Computed values

melt-quenched amorphous Nb28.57O71.43 (at.%), lead dopant on a niobium site by HSE06 (remark: this method missed its lab check; a learned potential made the glass) → σ of the vertical level E − E_V over sites, q = 0 → -1 0.34 eV, σ of the vertical level E − E_V over sites, q = -1 → -2 0.10 eV, σ of the vertical level E − E_V over sites, q = -2 → -1 0.16 eV, σ of the vertical level E − E_V over sites, q = -2 → -3 0.21 eV, σ of the vertical level E − E_V over sites, q = -3 → -2 0.34 eV
melt-quenched amorphous Si40N40O20 (at.%), nickel at an interstitial site by HSE06 (remark: this method missed its lab check in oxides; a learned potential made the glass; only 2 of 6 sites gave a value) → σ of the vertical level E − E_V over sites, q = +1 → 0 0.67 eV
melt-quenched amorphous Ta28.57O71.43 (at.%), vacant oxygen site by HSE06 (remark: this method missed its lab check; a learned potential made the glass) → σ of the vertical level E − E_V over sites, q = +1 → +2 0.45 eV, σ of the vertical level E − E_V over sites, q = 0 → +1 0.52 eV, σ of the vertical level E − E_V over sites, q = -1 → 0 0.34 eV, σ of the vertical level E − E_V over sites, q = -2 → -1 0.42 eV
amorphous AlN, interstitial C by HSE06 (remark: this method missed its lab check in oxides; a learned potential made the glass) → σ of the vertical level E − E_V over sites, q = +3 → +2 0.66 eV, σ of the vertical level E − E_V over sites, q = +2 → +1 0.43 eV, σ of the vertical level E − E_V over sites, q = +1 → +2 0.41 eV, σ of the vertical level E − E_V over sites, q = +1 → 0 0.29 eV, σ of the vertical level E − E_V over sites, q = 0 → +1 0.43 eV, σ of the vertical level E − E_V over sites, q = -1 → 0 0.23 eV